Within r2SCAN+rVV10, a neutral In vacancy in Cu2InSe3 [Cc] is found to have a change of the net moment by a vacancy of 0.00 μB.
A neutral strontium vacancy (V(Sr)) in Sr11Ge4N6 [P4/nbm, tetragonal] was studied in r²SCAN (remark: unsure), where its change of the net moment by a vacancy equals 0.00 μB.
A neutral calcium vacancy (V(Ca)) in Ca2Ir2Cu intermetallic [C2/c, monoclinic] was studied in r²SCAN, where its change of the net moment by a vacancy equals 0.00 μB.
Within r²SCAN, a neutral lanthanum vacancy (V(La)) in La13Cs11N2S23 [Pm, monoclinic] is found to have a change of the net moment by a vacancy of 1 μB.
Within r²SCAN, a neutral oxygen vacancy (V(O)) in barium gold oxide BaAuO2 [C2/m, monoclinic] is found to have a change of the net moment by a vacancy of 0.00 μB.
A neutral O vacancy in MgSiO3 post-perovskite [Cmcm] was studied in r²SCAN, where its change of the net moment by a vacancy equals 0.00 μB.
A neutral oxygen vacancy (V(O)) in Bi12SiO20 [I23, cubic] was studied in r²SCAN, where its change of the net moment by a vacancy equals 0.00 μB.
Within r2SCAN+rVV10, a neutral Ag vacancy in K2AgVSe4 [Fddd] is found to have a change of the net moment by a vacancy of 0.00 μB.
Within r2SCAN+rVV10, a neutral oxygen vacancy (V(O)) in barium oxide Ba4O3 [R-3m, rhombohedral] is found to have a change of the net moment by a vacancy of 0.00 μB.
A neutral oxygen vacancy (V(O)) in TiFeLaCaO6 [Pc, monoclinic] was studied in r²SCAN, where its change of the net moment by a vacancy equals 0.47 μB.
A neutral nitrogen vacancy (V(N)) in scandium tantalum nitride ScTaN2 [P4/mmm, tetragonal] was studied in r²SCAN, where its change of the net moment by a vacancy equals 0.00 μB.
A neutral yttrium vacancy (V(Y)) in Y2IrAl8 intermetallic [P4/mmm, tetragonal] was studied in r²SCAN, where its change of the net moment by a vacancy equals 0.00 μB.